Simulation summary

Crystal  Symmetry  Case  Functional  Calculated band gap [eV]
(100)-oriented tetragonal Co5Ta4 surface  I4/mmm  t_film = 4.0 Å  HSE06 hybrid DFT  0.00